* SrPb3S4 [Cmmm]: HLE17 (remark: doubtful) m_h* (harmonic average over directions) 0.236 m_0
* Ga2Al3P2Bi3 [R3m]: mTASK m_h* (harmonic average over directions) 0.081 m_0
* Zn4SeTe3 [Pmm2]: HSE06 (remark: doubtful) m_h* (harmonic average over directions) 0.268 m_0
* CaPbHf2O6 (calcium lead hafnium oxide) [Imm2]: PBEsol m_h* (harmonic average over directions) 1.676 m_0